Computed values

SrIrGa$_6$ (P4/mmm) by DFT-r2SCAN -> cell volume V 154.0 Å³, number of atoms in the cell 8
Rb2CaPbO4 (P2/m) by SevenNet-l3i5 (machine-learned potential) -> volume of the unit cell (8 atoms) 140.3 Å³
gamma titanium aluminide by r2SCAN+rVV10 -> conventional cell volume (Z = 1) 31.97 Å³
Cs$_2$CaTe$_2$ (Ibam) by DFT-HSE06 -> unit cell volume 1018 Å³, number of atoms in the cell 20
vanadium dioxide (VO$_2$) (Fm$\bar{3}$m) by DFT-r2SCAN -> unit cell volume 104.5 Å³, number of formula units Z 4, volume per atom 8.712 Å³
CsDyZnTe$_3$ (Cmcm) by LAK -> volume of the unit cell (Z = 4) 915.6 Å³
ordered Zn$_{0.25}$Cd$_{0.5}$Hg$_{0.25}$Se (Cm) by GAM -> unit cell volume (16 atoms) 481.8 Å³, volume per atom 30.11 Å³
TaTiNbW$_4$Cr (Cm) by DFT-PBEsol -> volume of the unit cell 248.8 Å³, number of formula units Z 2
TaNbW2Ru4Co8 (I4mm) by DFT-r2SCAN -> unit-cell volume 400.1 Å³, number of atoms in the cell 32
ordered W$_{0.75}$Mo$_{0.25}$B$_2$ (P3m1) by SevenNet-l3i5 (machine-learned potential) -> unit-cell volume 111.4 Å³, number of atoms in the cell 12, volume per atom 9.284 Å³
FeCo2Pd (P4/mmm) by EAM (force field) -> volume of the unit cell (Z = 1) 49.49 Å³
SrRu$_2$Ga$_5$ (Immm) by DFT-HSE06 -> cell volume 298.5 Å³, number of atoms in the cell 16
FrLuO$_2$ (P6$_3$/mmc) by DFT-PBEsol -> unit cell volume (8 atoms) 143.5 Å³
distorted perovskite calcium hafnium sulfide by DFT-r2SCAN -> cell volume V 437.3 Å³, number of formula units Z 4, volume per atom 21.87 Å³
BeMgSn2Sb4 (I-42m) by DFT-HSE06 -> conventional cell volume (Z = 2) 496.0 Å³
CdReF6 (R-3) by DFT-r2SCAN -> unit cell volume (hexagonal axes, Z = 3) 349.4 Å³, volume per atom 14.56 Å³
AgBeAlTe$_3$ (Cc) by r2SCAN+rVV10 -> volume of the unit cell (24 atoms) 658.6 Å³, volume per atom 27.44 Å³
LaAu$_2$Si$_2$ (I4/mmm) by TM -> unit cell volume 190.4 Å³, number of atoms in the cell 10
Ba$_2$SrAl$_2$As$_4$ (C2/m) by PET-OMAD-S (machine-learned potential) -> unit cell volume 493.1 Å³, number of formula units Z 2
In$_4$BAs$_3$Sb$_2$ (Cm) by DFT-r2SCAN -> volume of the unit cell (Z = 2) 547.7 Å³, volume per atom 27.38 Å³
RuMoN$_2$ (R$\bar{3}$m) by DFT-PBE -> conventional cell volume (hexagonal axes) 119.4 Å³, number of formula units Z 3
Pb2SSe (R-3m) by DFT-PBEsol -> cell volume V (hexagonal axes) 324.2 Å³, number of formula units Z 3, volume per atom 27.02 Å³
Mg3Hg2S4Se (I-4m2) by DFT-HSE06 -> cell volume (20 atoms) 491.5 Å³
Sc$_2$GaF$_9$ (P$\bar{3}$m1) by DFT-r2SCAN -> cell volume V (Z = 1) 183.4 Å³
CuAgBr$_2$ (P$\bar{4}$m2) by PET-MAD-S 1.6+D3(BJ) (machine-learned potential) -> cell volume V (Z = 1) 102.2 Å³
L12 VNi$_3$ by PET-OMat-S (machine-learned potential) -> cell volume V 45.06 Å³, number of atoms in the cell 4
NiAs-type barium oxide (P6$_3$/mmc) by DFT-PBEsol -> volume of the conventional unit cell (Z = 2) 79.46 Å³, volume per atom 19.87 Å³
V2W2IrPt3 (I-4m2) by DFT-r2SCAN -> unit cell volume 232.2 Å³, number of atoms in the cell 16
antifluorite lithium selenide (Fm$\bar{3}$m) by RPBE -> cell volume (Z = 4) 230.9 Å³
La$_6$Zn$_4$O$_{13}$ (Cm) by r2SCANh -> volume of the unit cell 650.4 Å³, number of formula units Z 2
La$_3$N$_4$H$_3$ (I4mm) by DFT-r2SCAN -> conventional cell volume (Z = 4) 588.0 Å³
Li$_2$Mo$_6$P$_3$Cl$_3$ (Pm) by PBE+D3(BJ) -> unit cell volume (Z = 1) 253.6 Å³